Calculated properties

orthorhombic La-Ag-Zn compound LaAgZn (Imm2, no. 44) / r2SCAN meta-GGA / ΔE_f: -0.35 eV/atom
orthorhombic tungsten carbide W3C2 (Cmcm, no. 63) / rev-vdW-DF2 (remark: doubtful: it includes the strain energy of another functional's geometry) / ΔE_f: 0.07 eV/atom
hexagonal tin telluride SnTe (P63/mmc, no. 194) / MS-B86bl / ΔE_f: -0.21 eV/atom; vs observed: SnTe (Fm-3m): formation enthalpy -60.67 kJ/mol
rhombohedral K2PbSeSO8 (R3m, no. 160) / r2SCAN+rVV10 / ΔE_f: -1.66 eV/atom